Q: What does r²SCAN+rVV10 give for Pb4CdSe3Te2 (R-3m)?
A: The volume of the conventional unit cell (hexagonal axes) is 885.4 Å³ and the number of formula units Z is 3.